Task: estimate the r2SCAN + spin-orbit coupling result for Y$_3$SeBr$_7$ (P3m1).
Answer: SOC-induced split-off energy of the valence band 0.39 eV, SOC-induced valence-band spin splitting 26 meV, linear spin-splitting coefficient for holes 0.20 eV Å and spin-splitting energy ΔE (CB) 0.00 meV